DFT results

Crystal; Space group; System; Functional; Remark; Result
monoclinic ZrO2; -; Al–Ge complex (Al_Zr–Ge_Zr); hybrid DFT (HSE06); the host may rearrange around Al_Zr–Ge_Zr(+1); magnetic moment (q = +1) 2 μB
monoclinic HfO2; -; Al–F complex (Al_Hf–F_i); hybrid DFT (HSE06); "Al_Hf–F_i(0) can rearrange into a lower defect; Al_Hf–F_i can rearrange into a lower defect"; magnetic moment (q = 0) 0 μB
alpha-Al2O3; -; C–Cl complex (C_Al–Cl_O); hybrid DFT (HSE06); "a lower state of C_Al–Cl_O(+3) may be missing; C_Al–Cl_O can rearrange into a lower defect"; magnetic moment (q = +3) 1 μB
rutile GeO2; -; As–As complex (As_Ge–As_Ge); hybrid DFT (HSE06); -; "magnetic moment (q = +2) 0 μB; magnetic moment (q = 0) 0 μB"
Cu2O; Pn-3m; Na on Cu's site next to a vacancy of O; hybrid DFT (HSE06); -; magnetic moment (q = 0) 0 μB
alpha-quartz SiO2; P3221; Ga–Sn complex (Ga_Si–Sn_Si); hybrid DFT (HSE06); some electrons of Ga_Si–Sn_Si(-2) may be the host's own; magnetic moment (q = -2) 1 μB